Computed values

Task: estimate the PET-OMat-S (machine-learned potential) result for ordered ZnSe0.125Te0.875 (Pmm2).
Answer: volume of the conventional unit cell 460.6 Å³ and number of atoms in the cell 16